Simulation summary

With MACE-MPA-0 (machine-learned potential), we obtain for InGaSe2 [I222] a unit cell volume of 427.7 Å³, a number of formula units Z of 4 and a volume per atom of 26.73 Å³.
With r2SCAN+rVV10, we obtain for the Ni-Ag-In compound Ni5AgIn9 [P31m, no. 157] a conventional cell volume (15 atoms) of 270.5 Å³.